PET-OMat-S (machine-learned potential) gives IrRhPt2 (P3m1) a formation energy of 0.0 eV/atom.
the learned potential PET-MAD predicts that HfZr5Ir3 (Fmmm) has a height above the crystal of the lowest other structure found, in a learned potential at its own relaxed structures of 8 meV per atom.